Simulation summary

r²SCAN with HSE06 band edges predicts that Cl replacing O in RbH2I3O9 (space group P1) (Wyckoff position 1a at (0.0, 0.58, 0.06), chemical potentials set by the host's decomposition phases) has a charge-state +1 formation energy (E_F at the VB maximum) of 0.13 eV, a charge-state 0 formation energy (E_F at the VB maximum) of 2.68 eV and a charge-state -1 formation energy (E_F at the VB maximum) of 5.40 eV. r²SCAN with HSE06 band edges gives Be replacing B in CuBSe2 (space group Pna21) (at the allowed chemical potentials that minimize its formation energy) a charge-state 0 formation energy (E_F at the VB maximum) of 0.43 eV and a charge-state -1 formation energy (E_F at the VB maximum) of 0.50 eV. r²SCAN+rVV10 with HSE06 band edges predicts that N replacing Te in chalcopyrite CuInTe2 (at the allowed chemical potentials that minimize its formation energy) has a charge-state 0 formation energy (E_F at the VB maximum) of 3.08 eV and a charge-state -1 formation energy (E_F at the VB maximum) of 3.12 eV. r²SCAN with HSE06 band edges predicts that the Ba vacancy in Ba5Si2N6 (space group P212121) (Wyckoff position 4a at (0.17, 0.74, 0.23), chemical potentials set by the host's decomposition phases) has a charge-state -1 formation energy (E_F at the VB maximum) of 3.73 eV and a charge-state -2 formation energy (E_F at the VB maximum) of 4.67 eV. r²SCAN with HSE06 band edges gives Bi vacancy in BiSc(BO3)2 (space group R-3) (in the growth that favours it most) a charge-state +1 formation energy (E_F at the VB maximum) of 6.33 eV, a charge-state 0 formation energy (E_F at the VB maximum) of 7.22 eV, a charge-state -1 formation energy (E_F at the VB maximum) of 7.54 eV, a charge-state -2 formation energy (E_F at the VB maximum) of 7.58 eV and a charge-state -3 formation energy (E_F at the VB maximum) of 8.89 eV. r²SCAN+rVV10 with HSE06 band edges gives interstitial Si in Tb2SiCl2 (space group P-3m1) (at the allowed chemical potentials that minimize its formation energy) (remark: further charges may be stable) a charge-state +4 formation energy (E_F at the VB maximum) of 2.72 eV, a charge-state +3 formation energy (E_F at the VB maximum) of 2.12 eV, a charge-state +2 formation energy (E_F at the VB maximum) of 1.79 eV, a charge-state +1 formation energy (E_F at the VB maximum) of 1.95 eV and a charge-state 0 formation energy (E_F at the VB maximum) of 2.13 eV. r²SCAN with HSE06 band edges gives the Si vacancy in ordered Ge0.3125Si0.6875 (space group Cm) (2a site (1.0, 0, 0.5), most favorable growth conditions for the defect) a charge-state +2 formation energy (E_F at the VB maximum) of 4.14 eV, a charge-state +1 formation energy (E_F at the VB maximum) of 3.58 eV, a charge-state 0 formation energy (E_F at the VB maximum) of 3.35 eV, a charge-state -1 formation energy (E_F at the VB maximum) of 3.93 eV, a charge-state -2 formation energy (E_F at the VB maximum) of 4.85 eV and a charge-state -3 formation energy (E_F at the VB maximum) of 6.31 eV. r²SCAN with HSE06 band edges predicts that N replacing O in ordered inverse spinel Mg2TiO4 (defect on 8d at 0.26, 0.48, 0.98, under the growth conditions where it forms most easily) (remark: further charges may be stable) has a charge-state +3 formation energy (E_F at the VB maximum) of -1.81 eV, a charge-state +2 formation energy (E_F at the VB maximum) of -0.66 eV, a charge-state +1 formation energy (E_F at the VB maximum) of 1.13 eV, a charge-state 0 formation energy (E_F at the VB maximum) of 2.79 eV and a charge-state -1 formation energy (E_F at the VB maximum) of 4.86 eV. r²SCAN with HSE06 band edges predicts that Al replacing Mg in MgSiAsP (space group I212121) (at the allowed chemical potentials that minimize its formation energy) has a charge-state +1 formation energy (E_F at the VB maximum) of -0.61 eV and a charge-state 0 formation energy (E_F at the VB maximum) of 1.23 eV. r²SCAN with HSE06 band edges gives a Mg-on-Ba antisite in Ba3MgNb2O9 (space group P-3m1) (Wyckoff position 2d (1/3, 2/3, 0.33), most favorable growth conditions for the defect) (remark: further charges may be stable) a charge-state 0 formation energy (E_F at the VB maximum) of 1.96 eV. r²SCAN with HSE06 band edges gives Li on Sr's site in SrSiN2 (space group P21/c) (in the growth that favours it most) (remark: further charges may be stable) a charge-state 0 formation energy (E_F at the VB maximum) of 2.47 eV and a charge-state -1 formation energy (E_F at the VB maximum) of 2.97 eV. r²SCAN with HSE06 band edges predicts that the In vacancy in orthorhombic InVO4 (at the allowed chemical potentials that minimize its formation energy) has a charge-state +3 formation energy (E_F at the VB maximum) of 4.83 eV, a charge-state +2 formation energy (E_F at the VB maximum) of 4.12 eV, a charge-state 0 formation energy (E_F at the VB maximum) of 6.58 eV, a charge-state -1 formation energy (E_F at the VB maximum) of 7.95 eV, a charge-state -2 formation energy (E_F at the VB maximum) of 9.63 eV and a charge-state -3 formation energy (E_F at the VB maximum) of 11.63 eV.